DFT results

| compound | symmetry | method | remark | result |
|---|---|---|---|---|
| cubic PuIn3Cs4Br12 | Im-3m | r²SCAN+rVV10 | - | net moment 5.08 μB/formula unit |
| SrPt5 | P6/mmm | r²SCAN | - | total magnetic moment 0.00 μB per formula unit |
| orthorhombic SnAg2Te2Se | Cmc21 | r²SCAN | - | magnetic moment 0.00 μB/formula unit |
| FeCoPtNi | Pmmm | GGA-PBEsol | - | total spin moment 5.54 μB per formula unit |
| hexagonal CoAg | P-6m2 | GGA-PBEsol | another spin order may be lower | net magnetic moment 1.64 μB/formula unit |
| orthorhombic CuRhCa | Imma | r²SCAN | - | total magnetic moment 0.00 μB/formula unit |
| tetragonal OsCoCa2O6 | I4/m | GGA-PBEsol | another spin order may be lower | magnetic moment 3.99 μB per formula unit |
| monoclinic VHf4O8 | C2/m | r²SCAN+U+rVV10 | the magnetic order is undecided | magnetic moment 2.44 μB/formula unit |
| cubic Pd3Se4 | Fd-3m | r²SCAN | - | magnetic moment per formula unit 0.00 μB |
| orthorhombic CoCs4SiO6 | Amm2 | r²SCAN+U | - | net magnetic moment 0.00 μB/formula unit |
| orthorhombic CoNi2Cs2S4 | Fmmm | LDA+U | another spin order may be lower | net magnetic moment 1.00 μB/formula unit |
| TlWCl6 | I-4m2 | r²SCAN | - | net moment 0.00 μB/formula unit |